DFT-r2SCAN predicts that cubic ZrPdBa2O6 (space group Fm-3m) has a heat capacity at constant volume (50 K) of 36 J/(mol K), a heat capacity at constant volume (100 K) of 96 J/(mol K), a heat capacity at constant volume (200 K) of 169 J/(mol K), a heat capacity at constant volume (298 K) of 203 J/(mol K), a heat capacity at constant volume (600 K) of 235 J/(mol K) and a heat capacity at constant volume (1000 K) of 244 J/(mol K).

DFT-PBEsol gives hexagonal AgCu (space group P-6m2) a standard entropy at 298.15 K of 78.28 J/(mol K).

DFT-r2SCAN gives monoclinic PdCa2Na3O6 (space group C2/m) an E above hull of 48 meV per atom, a cohesive energy Ec of 4.23 eV/atom, a total density of states (TDOS) at EF of 0.51 per eV per atom, a bare electronic specific heat coefficient γ of 14.3 mJ/(mol K²) and a calculated density of 3.88 g/cc.

DFT-r2SCAN gives monoclinic TiCuNaTeSe2 (space group P21/m) an E above hull of 0.0 meV per atom, a cohesive energy Ec of 3.82 eV/atom, a total density of states (TDOS) at EF of 0.18 per eV per atom, a bare electronic specific heat coefficient γ of 2.52 mJ/(mol K²), a calculated density of 5.21 g/cc and a formation energy per atom including spin-orbit coupling of -0.988 eV/atom.

r2SCAN+rVV10 gives tetragonal SnGa2Te (space group I-42d) a phonon entropy at 50 K of 27.6 J/(mol K), a phonon entropy at 100 K of 66.8 J/(mol K), a phonon entropy at 200 K of 124.4 J/(mol K), a phonon entropy at 298 K of 161.6 J/(mol K), a phonon entropy at 600 K of 230.0 J/(mol K) and a phonon entropy at 1000 K of 280.4 J/(mol K).

DFT-r2SCAN predicts that Zr5Ni4Al (space group P4/m) has an E above hull of 15 meV per atom, a cohesive energy Ec of 5.53 eV/atom, a total density of states (TDOS) at EF of 0.59 per eV per atom, a bare electronic specific heat coefficient γ of 14.0 mJ/(mol K²) and a calculated density of 7.01 g/cc.

DFT-r2SCAN predicts that hexagonal GaMg14Sb (space group P-6m2) has an E above hull of 68 meV per atom, a cohesive energy Ec of 1.88 eV/atom, a total density of states (TDOS) at EF of 0.35 per eV per atom, a bare electronic specific heat coefficient γ of 13.0 mJ/(mol K²), a calculated density of 2.50 g/cc and a formation energy per atom including spin-orbit coupling of -0.044 eV/atom.

DFT-r2SCAN gives CaMg2Ga10 (space group Fmmm) an E above hull of 166 meV per atom, a cohesive energy Ec of 2.68 eV/atom, a total density of states (TDOS) at EF of 0.37 per eV per atom, a bare electronic specific heat coefficient γ of 11.3 mJ/(mol K²) and a calculated density of 5.17 g/cc.

PBEsol+DMFT gives monoclinic NiPd2 (space group C2/m) an electronic specific-heat coefficient γ of 34.86 mJ/(mol K²).

PBEsol+DMFT gives hexagonal NiCo (space group P-6m2) an electronic specific-heat coefficient γ of 37.70 mJ/(mol K²).

PBEsol+DMFT predicts that Nb4Ag3 (space group P6/mmm) has an electronic specific-heat coefficient γ of 19.012 mJ/(mol K²).

r2SCAN+rVV10 gives Ba2La2Bi2P (space group I4/mmm) an E above hull of 121 meV per atom, a cohesive energy Ec of 4.33 eV/atom, a total density of states (TDOS) at EF of 0.64 per eV per atom, a bare electronic specific heat coefficient γ of 10.64 mJ/(mol K²), a calculated density of 5.99 g/cc and a formation energy per atom including spin-orbit coupling of -1.236 eV/atom.

r2SCAN+rVV10, harmonic, at constant volume predicts that Ag2CdGeS4 (space group I-4) (element: Ge) has a harmonic vibrational heat capacity at 298 K calculated with r2SCAN of 182.4 J/(mol K).

r2SCAN+rVV10 predicts that melt-quenched amorphous 52.8TiO2–34.8SiO2–12.4Nb2O5 (mol%) (remark: a learned potential made the glass) has a vibrational contribution to the entropy at 300 K of 2.03 k_B per atom and a phonon zero-point energy of 83.1 meV per atom.

DFT-r2SCAN gives Zr4CoCu (space group P4/mmm) an E above hull of 13 meV per atom, a cohesive energy Ec of 5.39 eV/atom, a total density of states (TDOS) at EF of 0.61 per eV per atom, a bare electronic specific heat coefficient γ of 8.58 mJ/(mol K²) and a calculated density of 7.09 g/cc.

PBEsol+DMFT gives tetragonal Nb2C (space group P42/mnm) an electronic specific-heat coefficient γ of 3.750 mJ/(mol K²). Measurements on NbC0.5 (alloy, orthorhombic) find a Sommerfeld coefficient of 0.839 mJ/(mol K²).

PBEsol+DMFT predicts that tetragonal Ru2WSi (space group P4/mmm) has an electronic specific-heat coefficient γ of 5.376 mJ/(mol K²).

r2SCAN, quasi-harmonic to first order, at constant pressure, with the electrons' part, if any gives cubic Zn3Ag6Cu2Si2 (space group I-43m) a r2SCAN-calculated heat capacity Cp at 300 K of 326 J/(mol K).

DFT (LDA) gives MnSi (space group Pm-3m) a coefficient of linear expansion at 300 K averaged over the three principal axes of 10.06 ×10⁻⁶ K⁻¹, a mean Gruneisen parameter ⟨γ⟩ (300 K) of 2.225, a constant-pressure heat capacity at 300 K of 45.12 J/(mol K) and a standard entropy at 298.15 K of 44.58 J/(mol K). Measurements on MnSi (P213) find a heat capacity of 45.93 J/(mol K) (298.15 K). Measurements on MnSi (cubic, P213) find a standard entropy of 46.2 J/(mol K) (298 K).

DFT-r2SCAN gives rhombohedral Cu6Pd12Ge (space group R-3) an E above hull of 44 meV per atom, a cohesive energy Ec of 4.16 eV/atom, a total density of states (TDOS) at EF of 0.62 per eV per atom, a bare electronic specific heat coefficient γ of 27.9 mJ/(mol K²) and a calculated density of 10.89 g/cc.

r2SCAN+rVV10 gives Rb2MnSe3 (space group Cmcm) an E above hull of 74 meV per atom, a cohesive energy Ec of 3.25 eV/atom, a total density of states (TDOS) at EF of 0.09 per eV per atom, a bare electronic specific heat coefficient γ of 1.32 mJ/(mol K²) and a calculated density of 4.23 g/cc.

PBEsol+DMFT gives rhombohedral Ni3B (space group R-3c) an electronic specific-heat coefficient γ of 5.328 mJ/(mol K²). When Ni3B (Pnma) is measured, the Sommerfeld coefficient is 11.2 mJ/(mol K²) (single crystal).

DFT-r2SCAN predicts that CaFeNiGe2 (space group I-4m2) has an E above hull of 46 meV per atom, a cohesive energy Ec of 4.25 eV/atom, a total density of states (TDOS) at EF of 0.46 per eV per atom, a bare electronic specific heat coefficient γ of 5.40 mJ/(mol K²) and a calculated density of 5.91 g/cc.

PBEsol+DMFT gives TaCoNiGa (space group P4/nmm) an electronic specific-heat coefficient γ of 20.712 mJ/(mol K²).

PBEsol+DMFT predicts that V5MnCo4 (space group P4/mmm) has an electronic specific-heat coefficient γ of 113.7 mJ/(mol K²).

r2SCAN+rVV10 gives rhombohedral Cr4PbSe8 (space group R-3m) an E above hull of 54 meV per atom, a cohesive energy Ec of 3.75 eV/atom, a total density of states (TDOS) at EF of 0.35 per eV per atom, a bare electronic specific heat coefficient γ of 10.7 mJ/(mol K²), a calculated density of 5.54 g/cc and a formation energy per atom including spin-orbit coupling of -0.674 eV/atom.

DFT-r2SCAN gives Ba4Au3Ga (space group Pmm2) an E above hull of 39 meV per atom, a cohesive energy Ec of 3.33 eV/atom, a total density of states (TDOS) at EF of 0.60 per eV per atom, a bare electronic specific heat coefficient γ of 11.44 mJ/(mol K²), a calculated density of 7.35 g/cc and a formation energy per atom including spin-orbit coupling of -0.674 eV/atom.

DFT-r2SCAN gives cubic AuLi2Sb (space group F-43m) an E above hull of 6 meV per atom, a cohesive energy Ec of 2.86 eV/atom, a total density of states (TDOS) at EF of 0.05 per eV per atom, a bare electronic specific heat coefficient γ of 0.48 mJ/(mol K²), a calculated density of 7.85 g/cc and a formation energy per atom including spin-orbit coupling of -0.586 eV/atom.

DFT-r2SCAN gives orthorhombic Pt3YO6 (space group Cmmm) an E above hull of 107 meV per atom, a cohesive energy Ec of 5.20 eV/atom, a total density of states (TDOS) at EF of 0.29 per eV per atom, a bare electronic specific heat coefficient γ of 6.7 mJ/(mol K²), a calculated density of 10.41 g/cc and a formation energy per atom including spin-orbit coupling of -1.390 eV/atom.

r2SCAN+rVV10 predicts that trigonal Tl2GeAs2Te6 (space group P-3) has an E above hull of 77 meV per atom, a cohesive energy Ec of 2.78 eV/atom, a total density of states (TDOS) at EF of 0.09 per eV per atom, a bare electronic specific heat coefficient γ of 2.3 mJ/(mol K²), a calculated density of 6.52 g/cc and a formation energy per atom including spin-orbit coupling of -0.041 eV/atom.

DFT-r2SCAN gives rhombohedral ZnNdPO (space group R-3m) a heat capacity at constant volume (50 K) of 21.2 J/(mol K), a heat capacity at constant volume (100 K) of 48.4 J/(mol K), a heat capacity at constant volume (200 K) of 77.6 J/(mol K), a heat capacity at constant volume (298 K) of 88.0 J/(mol K), a heat capacity at constant volume (600 K) of 96.4 J/(mol K) and a heat capacity at constant volume (1000 K) of 98.4 J/(mol K).

PBEsol+DMFT predicts that tetragonal Al5Ni4Pt (space group P4/m) has an electronic specific-heat coefficient γ of 9.83 mJ/(mol K²).